Simulation summary

[HSE06+D3] PtSbP (Pbca): calculated band gap Eg = 0.94 eV
[PBEsol] AsInSSe3 (No. 1): average electron effective mass = 0.69 m_e
[mBJ] C3Si2Zr (No. 44): orientationally averaged effective hole mass (harmonic average) = 0.833 m_e
[r²SCAN] TiCd3 (P63/mmc) (remark: the magnetic order is undecided): magnetization M = 0.37 μ_B/atom
[r2SCAN+rVV10] film of RbBr(100) on ZnAl2S4(100): separation work = 0.285 J/m², shortest film–substrate distance = 2.71 Å, dipole-induced potential shift at the interface = -1.42 eV
[r²SCAN] zinc silicon arsenide (No. 160): EF-referenced center of mass of the occupied As 4p partial DOS = -3.61 eV
[r2SCAN+rVV10 with HSE06 band edges] Cu2GeMgTe4 (No. 121), N_{Te} center, in the growth that favours it most: formation energy at the VBM for charge state 0 = 2.81 eV, formation energy at the VBM for charge state -1 = 2.86 eV
[r2SCAN+rVV10 with HSE06 band edges] β-tellurium dioxide (No. 61), N_{O} center, site 8c at 0.14 0.17 0.97: zero-phonon energy for electron capture at a centre of charge 0 = 2.30 eV, dFC (electron capture, initial charge state 0) = 0.99 eV, average phonon energy for electron capture in charge state 0 = 46 meV, HR factor S, lower limit (e⁻ capture, charge state 0) = 21.7, classical CC-diagram barrier to nonradiative electron trapping by a defect of charge 0 = 0.43 eV, PL band maximum ħω_max for radiative capture of a CBM electron in charge state 0 = 1.30 eV
[r2SCAN + SOC] FrSb(PO4)2 (P-3): r2SCAN Eg w/ SOC = 4.02 eV
[r²SCAN] Ba3In2O5Te (P4/mmm): per-atom electron population of the occupied O(2p) states = 5.1, occupied O 2p band center relative to the valence band maximum = -2.77 eV, per-atom electron population of the occupied Te(5s) states = 1.8, occupied Te 5s band center relative to the valence band maximum = -9.48 eV, per-atom electron population of the occupied Te(5p) states = 5.2, occupied Te 5p band center relative to the valence band maximum = -1.13 eV
[r²SCAN] CsSr2Nb3O10 (P4/mmm): calculated band gap Eg = 1.97 eV
[r²SCAN] (22-1) C2N4Si5 surface (No. 8) (remark: may be polar): surface energy σ = 3.04 J/m²
[HSE06] Ba2AgReO6 (barium silver rhenium oxide) (No. 87): calculated smallest direct band-gap energy Eg,dir = 2.61 eV, calculated band gap with SOC = 2.41 eV
[LDA] boron triiodide (No. 176), at 8 GPa: frequency of the lowest Γ-point optical mode (negative values denote imaginary frequencies) = 56.80 cm-1
[r²SCAN] YRuIn (P-62m): shear modulus = 25.1 GPa, Young's modulus E = 69.9 GPa, Poisson's ratio ν = 0.39, density ρ = 8.00 g/cc, bulk modulus B = 107 GPa, Ranganathan–Ostoja-Starzewski anisotropy index = 2.9
[HSE06 + SOC] Zr2TiPd4Sb4 (zirconium titanium palladium antimonide) (No. 121), electron transport: largest ratio of power factor to scattering time at room temperature = 13 ×10¹⁰ W/(m K² s), largest ratio of power factor to scattering time at 600 K = 43 ×10¹⁰ W/(m K² s), largest ratio of power factor to scattering time at 900 K = 69 ×10¹⁰ W/(m K² s)
[r2SCAN+U+rVV10] KSn2VBr8 (potassium tin vanadium bromide) (No. 2): electric field gradient Vzz at V = -6.39 ×10²¹ V/m², V-site field-gradient asymmetry parameter = 0.21, absolute value of eQV_zz/h at the vanadium nucleus = 8.04 MHz, highest-frequency V NQR line = 1.71 MHz
[PET-MAD-S 1.6 (machine-learned potential)] S5SeSr6 (No. 12): bulk modulus B = 52 GPa
[G0W0@r2SCAN+U] In2Li2MgO6V (No. 12), start: r²SCAN+U: conduction-band-edge exchange splitting Δex (G₀W₀/r²SCAN+U) = 0.00 eV, spin splitting ΔE_VBM (G₀W₀/r²SCAN+U) = 0.00 eV
[r²SCAN] Ba2MoO5 (barium molybdenum oxide) (No. 33): static εr = 21.8
[r2SCAN+rVV10] η-manganese(II) nitride: magnetization M = 0.00 μ_B/atom
[r2SCAN+rVV10] Br2PdS (No. 2): convex hull distance ΔE_hull = 28 meV atom⁻¹, cohesive energy = 2.92 eV per atom, density ρ = 4.98 g/cc
[PBEsol] MgInSnSb (P4mm), -0.75% uniaxial strain along [001] (remark: doubtful): DOS within ~0.2 eV of EF = 0.437 states/eV per atom, avg. Fermi velocity vF = 9.356 10⁵ m/s
[r2SCAN+rVV10] AsGaS4 (No. 14): average electron effective mass = 1.10 m_e
[r²SCAN] Mn4Sb3Te (No. 187): plasma frequency = 2.68 eV, r.m.s. Fermi speed = 4.19 ×10⁵ m/s, ρλ = 31.1 ×10⁻¹⁶ Ω m², minimum plasma frequency = 0.87 eV, largest intraband plasma frequency = 3.23 eV, ρ × λ (best axis) = 21.6 ×10⁻¹⁶ Ω m²
[r²SCAN] B4O12Sc3Tl (No. 155), at 600 K: phonon frequency at which cumulative κ_lat reaches 50% of the total = 95 cm-1, phonon frequency at which cumulative κ_lat reaches 90% of the total = 330 cm-1
[r2SCAN+U] LiPbCeBr6 (P-31c): convex hull distance ΔE_hull = 32 meV atom⁻¹, density ρ = 4.63 g/cc
[r2SCAN+U+rVV10] TlMnCl3 (Pnma): mean phonon frequency ⟨ω⟩ for Tl atoms = 43 cm-1, mean phonon frequency ⟨ω⟩ for Mn atoms = 148 cm-1, mean phonon frequency ⟨ω⟩ for Cl atoms = 157 cm-1
[r2SCAN+rVV10] GeTe2 (Ibam): real dielectric function ε1(633 nm) = 10, ε″(633 nm) = 7.3
[r2SCAN+rVV10] Cs2UO2Se2 (C2/m), at 600 K: a-axis κph within one 100 nm crystallite = 0.58 W m-1 K-1, single-grain lattice thermal conductivity κl (b axis, 100 nm grain) = 0.93 W m-1 K-1, lattice thermal conductivity along the c axis within a single 100 nm grain = 0.43 W m-1 K-1
[r²SCAN] V-Mo-Mn compound V6Mo5Mn (No. 71): V 3d contribution to N(EF) in states per eV per V atom = 0.58, Mo 4d contribution to N(EF) in states per eV per Mo atom = 0.43, Mn 3d contribution to N(EF) in states per eV per Mn atom = 0.61
[r²SCAN] Fe-Co compound Fe6Co (No. 166): magnetization M = 2.50 μ_B/atom